First-principles data

When InSn3 (I4/mmm) is calculated with MS1, the cell volume (8 atoms) is 211.3 Å³.
We ran PBE on CsNiAs2Te7 (C2) and found that its cell volume (Z = 2) is 795.4 Å³.